Calculated properties

Ho<sub>2</sub>Co<sub>7</sub>B<sub>3</sub> in No. 191 by DFT (r2SCAN) → energy above the hull (EAH) 30 meV/atom, crystal density 9.42 g/cm³, μ<sub>net</sub> without 4f moments 5.66 μB per formula unit
Br6CeCsHg in P312, No. 149 by r²SCAN+rVV10 → ΔH<sub>f</sub> -1.55 eV per atom
Cs<sub>4</sub>HgSb<sub>2</sub> in No. 166 by r²SCAN+rVV10 → compression modulus 12 GPa
BaMg2FeH8 in P-3m1 by DFT (r2SCAN) → shear modulus 42.9 GPa, E-modulus 102 GPa, ν 0.19, crystal density 3.37 g/cm³, bulk modulus 55.1 GPa, universal anisotropy index A^U 0.16
Ni<sub>6</sub>CoMn<sub>8</sub>O<sub>23</sub>F in No. 1 by hybrid DFT (HSE06) → atomic volume 9.3 Å³/atom
MnOF in No. 6 by r²SCAN+U → mean Bader charge on manganese atoms 1.91 e, mean Bader charge on oxygen atoms -1.13 e, mean Bader charge on fluorine atoms -0.77 e
C<sub>16</sub>H<sub>11</sub>FO<sub>4</sub> in No. 2 by r²SCAN+rVV10 → mean Bader charge on carbon atoms 0.25 e, mean Bader charge on hydrogen atoms 0.13 e, mean Bader charge on oxygen atoms -1.18 e, mean Bader charge on fluorine atoms -0.70 e
Sr<sub>4</sub>ZnGa in No. 123 by r²SCAN+rVV10 → shortest Sr–Ga bond length 3.33 Å, shortest Sr–Zn bond length 3.34 Å
KOs2O8 in P-1 by r²SCAN+rVV10 → computed energy gap E<sub>g</sub> in the insulating spin channel 3.50 eV
VCsHP3O10 in C2/c by r²SCAN+U → modulus of the vanadium nuclear quadrupole coupling e²Qq/h 10.8 MHz, highest NQR transition frequency for V 2.32 MHz, hydrogen electric field gradient (V<sub>zz</sub>) 0.57 ×10²¹ V/m², electric field gradient asymmetry η at the hydrogen nucleus 0.49, modulus of the hydrogen nuclear quadrupole coupling e²Qq/h 0.039 MHz, highest NQR transition frequency for H 0.034 MHz
Ba<sub>4</sub>PoO<sub>6</sub> in No. 167 by DFT (r2SCAN) → ΔH<sub>f</sub> -2.39 eV per atom
Y3Ru2Ge3 in Cmcm by DFT (r2SCAN) → lightness (L*) 72, CIE a* 1, CIE b* 0.00, chroma in the CIE L*a*b* colour space 1
P42/nmc HfO2(100) on P-3m1 BaMg2P2(10-11) by r²SCAN+rVV10 → work per unit area to separate the interface into two free surfaces 1.02 J/m^2, shortest interatomic distance across the interface 1.96 Å, potential step due to the interface dipole 0.31 eV
LuOI in P4/nmm by r²SCAN+rVV10 and r²SCAN → frequency ω of the strongest infrared-active mode 377 1/cm, band strength A of the most intense IR absorption 1156 km/mol, sum of IR intensities 1568 km/mol, highest polar LO phonon frequency 567 1/cm
ScPt3Al2 in P4/mmm by hybrid DFT (HSE06) (remark: doubtful: it includes the strain energy of another functional's geometry) → ΔH<sub>f</sub> -1.23 eV per atom
C<sub>3</sub>H<sub>5</sub>N<sub>5</sub>O<sub>3</sub>Zn in No. 9 by DFT (r2SCAN) → E<sub>g</sub> (r2SCAN, no SOC) 5.06 eV
SrLaAuSi3 in Fmmm by DFT (r2SCAN) → occupation n_5d per La atom 2.3, band center ε_5d − E<sub>F</sub> of occupied La states -2.44 eV, occupation n_4f per La atom 0.2, band center ε_4f − E<sub>F</sub> of occupied La states -2.07 eV, occupation n_5d per Au atom 9.6, band center ε_5d − E<sub>F</sub> of occupied Au states -5.65 eV
KInTe<sub>2</sub> in No. 115 by r²SCAN+rVV10 → ΔH<sub>f</sub> -0.71 eV per atom
SrCuAgAs<sub>2</sub> in No. 129 by DFT (r2SCAN) → volume-normalised absorption cross-section of a small spherical particle in water over 400–700 nm 16 μm²/μm³, volume-normalised absorption cross-section of a small spherical particle in water over 700–1350 nm 9.2 μm²/μm³
(NH4)2FeF5·H2O in Pbcn by r²SCAN+U+rVV10 → nitrogen electric field gradient (V<sub>zz</sub>) 0.45 ×10²¹ V/m², electric field gradient asymmetry η at the nitrogen nucleus 1, modulus of the nitrogen nuclear quadrupole coupling e²Qq/h 0.221 MHz, highest NQR transition frequency for N 0.221 MHz, iron electric field gradient (V<sub>zz</sub>) -2.07 ×10²¹ V/m², electric field gradient asymmetry η at the iron nucleus 0.69
Ni2Si on ZnS(001) by r²SCAN with HSE06 band edges (remark: this method failed a lab check: a barrier's change between two contacts on one III–V crystal; this method failed a lab check: a barrier's change between two nitrides or other such compounds on Si or Ge) → E<sub>c</sub> − E<sub>F</sub> at the interface 1.30 eV, E<sub>F</sub> − E<sub>v</sub> at the interface 2.06 eV
GaAs3O9 in Cc by DFT (r2SCAN) → shortest As–O bond length 1.64 Å, shortest Ga–O bond length 1.95 Å
Na<sub>2</sub>AgMnCl<sub>5</sub> in No. 36 by r²SCAN+U → atomic volume 23.6 Å³/atom
amorphous Ge<sub>42</sub>Te<sub>22</sub>Se<sub>12</sub>S<sub>24</sub> (at.%) by r²SCAN+rVV10 (remark: a learned potential made the glass) → mass per unit volume 4.407 g/cm³, E-modulus 24.403 GPa, average number of nearest neighbors per atom 2.850, average nearest-neighbor bond length 2.464 Å, E<sub>form</sub> -0.105 eV per atom